DFT results

Hf$_{2}$Pd$_{5}$Pt in Pbam by r2SCAN → permittivity at 633 nm (ε1) 35, permittivity at 633 nm (ε2) 29
YRu in P6$_{3}$/mmc by r2SCAN → permittivity at 633 nm (ε1) 6.1, permittivity at 633 nm (ε2) 22
Ba$_{2}$NiIrIn$_{4}$ in Amm2 by r2SCAN → permittivity at 633 nm (ε1) -4.1, permittivity at 633 nm (ε2) 13
Zr$_{2}$Pt$_{2}$Ga in C2/c by r2SCAN → permittivity at 633 nm (ε1) -3.1, permittivity at 633 nm (ε2) 20
La$_{2}$Au$_{4}$InGa$_{3}$ in P$\bar{4}$m2 by r2SCAN → permittivity at 633 nm (ε1) -6.7, permittivity at 633 nm (ε2) 18
Zr$_{3}$CTe$_{3}$ in P2$_{1}$/m by r2SCAN → permittivity at 633 nm (ε1) 8.2, permittivity at 633 nm (ε2) 12
HfMoMn$_{4}$ in F$\bar{4}$3m by r2SCAN → permittivity at 633 nm (ε1) 3.1, permittivity at 633 nm (ε2) 27
IrGa3 in Cmcm by r2SCAN → permittivity at 633 nm (ε1) 5.7, permittivity at 633 nm (ε2) 19